r2SCAN run on Pd6Cu2Au (Fmmm) finished: imaginary part of the interband dielectric function at 3 eV = 9.5, imaginary part of the interband dielectric function at 5 eV = 5.5
r2SCAN run on YRhB₄ (I4/mmm, #139) finished: imaginary part of the interband dielectric function at 0.5 eV = 19, imaginary part of the interband dielectric function at 0.75 eV = 25, imaginary part of the interband dielectric function at 1 eV = 24, imaginary part of the interband dielectric function at 1.25 eV = 19, imaginary part of the interband dielectric function at 1.5 eV = 20, imaginary part of the interband dielectric function at 2 eV = 20
r2SCAN run on La₂AgZn₃In₄ (P4̄m2, #115) finished: imaginary part of the interband dielectric function at 0.5 eV = 47, imaginary part of the interband dielectric function at 0.75 eV = 35, imaginary part of the interband dielectric function at 1 eV = 28, imaginary part of the interband dielectric function at 1.25 eV = 26, imaginary part of the interband dielectric function at 1.5 eV = 24, imaginary part of the interband dielectric function at 2 eV = 21
r2SCAN run on HfZrNi (Fmmm, #69) finished: imaginary part of the interband dielectric function at 3 eV = 13, imaginary part of the interband dielectric function at 5 eV = 6.8
r²SCAN+rVV10 run on SnSe₃ (P2₁/m, #11) finished: imaginary part of the interband dielectric function at 3 eV = 8.3, imaginary part of the interband dielectric function at 5 eV = 7.6
r2SCAN run on Ca₂AgAl₇ (P4mm, #99) finished: imaginary part of the interband dielectric function at 0.5 eV = 34, imaginary part of the interband dielectric function at 0.75 eV = 37, imaginary part of the interband dielectric function at 1 eV = 34, imaginary part of the interband dielectric function at 1.25 eV = 22, imaginary part of the interband dielectric function at 1.5 eV = 25, imaginary part of the interband dielectric function at 2 eV = 34
r2SCAN run on La₄MgNi (F4̄3m, #216) finished: imaginary part of the interband dielectric function at 0.5 eV = 108, imaginary part of the interband dielectric function at 0.75 eV = 71, imaginary part of the interband dielectric function at 1 eV = 57, imaginary part of the interband dielectric function at 1.25 eV = 43, imaginary part of the interband dielectric function at 1.5 eV = 34, imaginary part of the interband dielectric function at 2 eV = 19
r2SCAN run on Ca2Rh4InGa3 (P-4m2) finished: imaginary part of the interband dielectric function at 0.5 eV = 105, imaginary part of the interband dielectric function at 0.75 eV = 57, imaginary part of the interband dielectric function at 1 eV = 40, imaginary part of the interband dielectric function at 1.25 eV = 28, imaginary part of the interband dielectric function at 1.5 eV = 24, imaginary part of the interband dielectric function at 2 eV = 16
r2SCAN run on CaNiPN (P4/nmm, #129) finished: imaginary part of the interband dielectric function at 0.5 eV = 26, imaginary part of the interband dielectric function at 0.75 eV = 6.4, imaginary part of the interband dielectric function at 1 eV = 3.6, imaginary part of the interband dielectric function at 1.25 eV = 3.0, imaginary part of the interband dielectric function at 1.5 eV = 2.4, imaginary part of the interband dielectric function at 2 eV = 1.5
r2SCAN run on ZrCoP (P6₃/mmc, #194) finished: imaginary part of the interband dielectric function at 0.5 eV = 38, imaginary part of the interband dielectric function at 0.75 eV = 30, imaginary part of the interband dielectric function at 1 eV = 25, imaginary part of the interband dielectric function at 1.25 eV = 24, imaginary part of the interband dielectric function at 1.5 eV = 20, imaginary part of the interband dielectric function at 2 eV = 14
r2SCAN run on SrZn3Al2 (Cmcm) finished: imaginary part of the interband dielectric function at 0.5 eV = 44, imaginary part of the interband dielectric function at 0.75 eV = 46, imaginary part of the interband dielectric function at 1 eV = 43, imaginary part of the interband dielectric function at 1.25 eV = 37, imaginary part of the interband dielectric function at 1.5 eV = 47, imaginary part of the interband dielectric function at 2 eV = 36
r2SCAN run on CrMnRu (Imma, #74) finished: imaginary part of the interband dielectric function at 0.5 eV = 100, imaginary part of the interband dielectric function at 0.75 eV = 73, imaginary part of the interband dielectric function at 1 eV = 63, imaginary part of the interband dielectric function at 1.25 eV = 55, imaginary part of the interband dielectric function at 1.5 eV = 48, imaginary part of the interband dielectric function at 2 eV = 41
r2SCAN run on YNi₅Si₂ (Immm, #71) finished: imaginary part of the interband dielectric function at 3 eV = 9.5, imaginary part of the interband dielectric function at 5 eV = 6.9
r2SCAN run on V₃NiIr₂ (Cmmm, #65) finished: imaginary part of the interband dielectric function at 3 eV = 24, imaginary part of the interband dielectric function at 5 eV = 10
r2SCAN run on Ta2Rh5Al (Pbam) finished: imaginary part of the interband dielectric function at 0.5 eV = 38, imaginary part of the interband dielectric function at 0.75 eV = 37, imaginary part of the interband dielectric function at 1 eV = 33, imaginary part of the interband dielectric function at 1.25 eV = 30, imaginary part of the interband dielectric function at 1.5 eV = 31, imaginary part of the interband dielectric function at 2 eV = 27
r2SCAN run on SrMgNi2In4 (Amm2) finished: imaginary part of the interband dielectric function at 0.5 eV = 55, imaginary part of the interband dielectric function at 0.75 eV = 50, imaginary part of the interband dielectric function at 1 eV = 34, imaginary part of the interband dielectric function at 1.25 eV = 28, imaginary part of the interband dielectric function at 1.5 eV = 22, imaginary part of the interband dielectric function at 2 eV = 21
r2SCAN run on YTaCo₄B₄ (P4/mmm, #123) finished: imaginary part of the interband dielectric function at 0.5 eV = 45, imaginary part of the interband dielectric function at 0.75 eV = 34, imaginary part of the interband dielectric function at 1 eV = 30, imaginary part of the interband dielectric function at 1.25 eV = 25, imaginary part of the interband dielectric function at 1.5 eV = 20, imaginary part of the interband dielectric function at 2 eV = 20
r2SCAN run on LaPd₄As₃ (P4/mmm, #123) finished: imaginary part of the interband dielectric function at 0.5 eV = 41, imaginary part of the interband dielectric function at 0.75 eV = 30, imaginary part of the interband dielectric function at 1 eV = 24, imaginary part of the interband dielectric function at 1.25 eV = 18, imaginary part of the interband dielectric function at 1.5 eV = 15, imaginary part of the interband dielectric function at 2 eV = 14
r2SCAN run on ZrTi₂Pd₉ (P4/mmm, #123) finished: imaginary part of the interband dielectric function at 3 eV = 27, imaginary part of the interband dielectric function at 5 eV = 6.8
r2SCAN run on HoIrSi₃ (I4mm, #107) finished: imaginary part of the interband dielectric function at 3 eV = 18, imaginary part of the interband dielectric function at 5 eV = 8.1
r2SCAN run on ScIrAl (P6̄2m, #189) finished: imaginary part of the interband dielectric function at 0.5 eV = 57, imaginary part of the interband dielectric function at 0.75 eV = 55, imaginary part of the interband dielectric function at 1 eV = 48, imaginary part of the interband dielectric function at 1.25 eV = 28, imaginary part of the interband dielectric function at 1.5 eV = 21, imaginary part of the interband dielectric function at 2 eV = 20
r2SCAN run on W₅Rh₆Pt (Immm, #71) finished: imaginary part of the interband dielectric function at 0.5 eV = 129, imaginary part of the interband dielectric function at 0.75 eV = 79, imaginary part of the interband dielectric function at 1 eV = 68, imaginary part of the interband dielectric function at 1.25 eV = 58, imaginary part of the interband dielectric function at 1.5 eV = 50, imaginary part of the interband dielectric function at 2 eV = 39
r2SCAN run on CaPdAu₁₁ (C2/m, #12) finished: imaginary part of the interband dielectric function at 0.5 eV = 60, imaginary part of the interband dielectric function at 0.75 eV = 48, imaginary part of the interband dielectric function at 1 eV = 41, imaginary part of the interband dielectric function at 1.25 eV = 25, imaginary part of the interband dielectric function at 1.5 eV = 17, imaginary part of the interband dielectric function at 2 eV = 12
r2SCAN run on Sr2PdZn3Ga4 (P-4m2) finished: imaginary part of the interband dielectric function at 3 eV = 9.3, imaginary part of the interband dielectric function at 5 eV = 5.6
r2SCAN run on LaRuAl₄Ge₂ (P4/mmm, #123) finished: imaginary part of the interband dielectric function at 0.5 eV = 41, imaginary part of the interband dielectric function at 0.75 eV = 34, imaginary part of the interband dielectric function at 1 eV = 39, imaginary part of the interband dielectric function at 1.25 eV = 35, imaginary part of the interband dielectric function at 1.5 eV = 29, imaginary part of the interband dielectric function at 2 eV = 23
r2SCAN run on BaSr₂Ge₄ (Immm, #71) finished: imaginary part of the interband dielectric function at 0.5 eV = 18, imaginary part of the interband dielectric function at 0.75 eV = 21, imaginary part of the interband dielectric function at 1 eV = 13, imaginary part of the interband dielectric function at 1.25 eV = 9.4, imaginary part of the interband dielectric function at 1.5 eV = 7.0, imaginary part of the interband dielectric function at 2 eV = 8.6
r2SCAN run on RuSbP (P2₁/c, #14) finished: imaginary part of the interband dielectric function at 0.5 eV = 72, imaginary part of the interband dielectric function at 0.75 eV = 38, imaginary part of the interband dielectric function at 1 eV = 23, imaginary part of the interband dielectric function at 1.25 eV = 17, imaginary part of the interband dielectric function at 1.5 eV = 13, imaginary part of the interband dielectric function at 2 eV = 12
r2SCAN run on BaSr₂Pd₉ (R3̄m, #166) finished: imaginary part of the interband dielectric function at 3 eV = 11, imaginary part of the interband dielectric function at 5 eV = 5.6
r2SCAN run on Pd2Pt3Ga8 (Cmmm) finished: imaginary part of the interband dielectric function at 0.5 eV = 78, imaginary part of the interband dielectric function at 0.75 eV = 55, imaginary part of the interband dielectric function at 1 eV = 45, imaginary part of the interband dielectric function at 1.25 eV = 30, imaginary part of the interband dielectric function at 1.5 eV = 22, imaginary part of the interband dielectric function at 2 eV = 15
r2SCAN run on Ru5CuAl6 (Immm) finished: imaginary part of the interband dielectric function at 3 eV = 11, imaginary part of the interband dielectric function at 5 eV = 5.6
r2SCAN run on Mg₃Pt₂Ga₃ (Cmcm, #63) finished: imaginary part of the interband dielectric function at 3 eV = 9.0, imaginary part of the interband dielectric function at 5 eV = 5.0
r2SCAN run on LaPt (Cmcm, #63) finished: imaginary part of the interband dielectric function at 3 eV = 15, imaginary part of the interband dielectric function at 5 eV = 9.1